Simulation summary

[r2SCAN+rVV10] Zn2TiTe4 in P-3m1: unit-cell volume = 199.6 Å³, number of atoms in the cell = 7
[r2SCAN+rVV10] C18H12FeN5O3 in P21: volume of the conventional unit cell = 761.3 Å³, number of formula units Z = 2, volume per atom = 9.760 Å³